Simulation summary

[PBEsol] NaCuC2 (P4/mmm): C33 = 458.7 GPa, C44 = 3.20 GPa, ν_VRH = 0.288
[rVV10] Pt₂SnSe₆ (P3̄m1): C33 = 38.40 GPa, C44 = 14.54 GPa, ν_VRH = 0.298
[PBEsol] Sc6AlN7 (I4/mmm): C33 = 423.6 GPa, C44 = 174.6 GPa, ν_VRH = 0.192
[LAK] Ti₂GeC MAX phase: C33 = 312 GPa, C44 = 128 GPa, C66 = 111 GPa
[PBEsol] MoAu2Cu (P4/mmm): C33 = 234.8 GPa, C44 = 99.57 GPa, ν_VRH = 0.362, polycrystalline longitudinal elastic wave velocity v_l = 4.320 km/s, S-wave velocity of the polycrystalline material = 2.009 km/s, elastic Debye temperature θ_D = 272.9 K
[PBEsol] Hf5ZrO3 (R3): C33 = 316.7 GPa, C44 = 112.4 GPa, ν_VRH = 0.264, polycrystalline longitudinal elastic wave velocity v_l = 5.094 km/s, S-wave velocity of the polycrystalline material = 2.885 km/s, elastic Debye temperature θ_D = 386.0 K
[PBEsol] MgTi₂LaC (P4/mmm): C33 = 201.9 GPa, C44 = 30.88 GPa, ν_VRH = 0.281, polycrystalline longitudinal elastic wave velocity v_l = 5.743 km/s, S-wave velocity of the polycrystalline material = 3.171 km/s, elastic Debye temperature θ_D = 393.9 K
[r2SCAN] PbZn₂Se₄ (I4̄2m): C33 = 55.88 GPa, C44 = 26.11 GPa, ν_VRH = 0.261, polycrystalline longitudinal elastic wave velocity v_l = 3.216 km/s, S-wave velocity of the polycrystalline material = 1.829 km/s, elastic Debye temperature θ_D = 203.8 K